Formula; Space group; Method; Remark; Result
seleninyl difluoride (SeOF₂); P2₁; r2SCAN+rVV10; -; "convex hull distance ΔE_hull 78 meV per atom; cohesive energy (E_coh) 3.22 eV per atom; mass per unit volume 4.08 g cm⁻³"
Cs₄La₃PuS₈; R3̄m; r2SCAN+rVV10; -; "convex hull distance ΔE_hull 4 meV per atom; cohesive energy (E_coh) 4.89 eV per atom; mass per unit volume 4.73 g cm⁻³; formation energy with SOC -2.127 eV per atom"
SrFeF₅; Cm; r2SCAN+U; -; "convex hull distance ΔE_hull 51 meV per atom; mass per unit volume 3.81 g cm⁻³"
Sr₃Lu₂O₆; I4/mmm; r2SCAN meta-GGA; -; "convex hull distance ΔE_hull 125 meV per atom; cohesive energy (E_coh) 6.10 eV per atom; mass per unit volume 6.55 g cm⁻³"
BaPr₂ZnO₅; I4/mcm; r2SCAN meta-GGA; 4f levels left out; "convex hull distance ΔE_hull 0.0 meV per atom; mass per unit volume 6.93 g cm⁻³"
Ca₂AcRuO₆; Pc; r2SCAN meta-GGA; -; "convex hull distance ΔE_hull 0.0 meV per atom; cohesive energy (E_coh) 5.81 eV per atom; mass per unit volume 6.17 g cm⁻³; formation energy with SOC -2.710 eV per atom"
bismuth magnesium titanate (Bi₂MgTiO₆); P4mm; r2SCAN meta-GGA; -; "convex hull distance ΔE_hull 63 meV per atom; cohesive energy (E_coh) 5.00 eV per atom; mass per unit volume 7.32 g cm⁻³; formation energy with SOC -2.107 eV per atom"
SrCuRuO₆; C2; r2SCAN+U; -; "convex hull distance ΔE_hull 113 meV per atom; mass per unit volume 4.80 g cm⁻³"